When orthorhombic YWO4 (space group #65) is calculated with r2SCAN+U, the energy lowering from the most stable collinear to a spiral spin structure is 0.2 meV per magnetic atom.